DFT results

With r2SCAN, we obtain for NiAs-type BeSe a magnetic moment of 0.00 μB/atom.

Calculations on VW2C3 in P63/mmc with r2SCAN yield a magnetic moment of 0.00 μB/atom.